DFT results

Ni3 Sr2 (#164) by r2SCAN -> total magnetic moment per formula unit 0.6 Bohr magnetons
H4 Na2 Pd1 (#139) by r2SCANh -> magnetic moment per formula unit 0.00 μB
Ag8 Cu1 F48 V7 (#12) by r2SCAN (remark: the magnetic order is undecided) -> total magnetization 0.00 μB per formula unit
Al3 Co5 F1 O9 (#6) by r2SCAN (remark: another spin order may be lower) -> magnetic moment 3.01 μB per formula unit
Al1 Pr1 Si1 (#109) by rev-vdW-DF2 (remark: 4f moments left out) -> total spin moment 0.00 μB per formula unit
As4 Ge1 Sn1 Zn2 (#82) by r2SCAN -> net moment per formula unit 0.00 μB
Nb2 O6 Sc1 (#136) by r2SCAN+rVV10 -> total magnetic moment 0.00 μB/formula unit
Fe3 Mn2 Ni5 (#123) by AM05 (remark: another spin order may be lower) -> magnetic moment per formula unit 12.98 μB
Al4 Ga1 Mn2 Ni1 (#47) by r2SCAN (remark: another spin order may be lower) -> total magnetic moment 5.64 μB per formula unit
Cr3Ir (Pm-3n) by PBE -> magnetic moment per formula unit 0.00 μB
K1 Mn2 Na1 O3 (#19) by PBE+U -> total spin moment 0.00 μB per formula unit
Ca1 Li2 Mg1 N2 (#11) by r2SCAN -> net magnetic moment 0.00 μB/formula unit
C2 Co6 Ge1 Sn1 (#123) by PBEsol (remark: another spin order may be lower) -> total spin moment per formula unit 1.69 μB
Cd3 Se4 Tl2 (#15) by r2SCAN+rVV10 -> magnetic moment 0.00 μB per formula unit
Heusler FeCo2Ge by PBE -> magnetic moment 5.61 μB/formula unit
Eu1 Ir2 P2 (#154) by r2SCAN -> total magnetization 0.00 μB per formula unit
Co2 Fe1 In4 (#139) by HISS (remark: another spin order may be lower) -> magnetic moment 6.49 μB per formula unit
Cs3 Ir1 Na1 O4 (#15) by r2SCAN -> total magnetic moment per formula unit 0.00 Bohr magnetons
CuGa2O3(OH) (Pmn21) by r2SCAN+D4 -> total magnetic moment 0.00 μB/formula unit
CrCu8 (I4/mmm) by r2SCAN (remark: another spin order may be lower) -> net moment per formula unit 4.28 μB
Y3Mn8C6 (Fmmm) by PBE -> total spin moment 0.00 μB/formula unit
Ba2 Co2 Zn1 (#166) by LDA (remark: another spin order may be lower) -> total spin moment 1.96 μB/formula unit
Fe4 Sc1 W1 (#216) by r2SCAN -> magnetic moment 7.90 μB per formula unit
B2 Co1 Ir5 Mg2 (#127) by r2SCAN -> total magnetic moment per formula unit 0.00 Bohr magnetons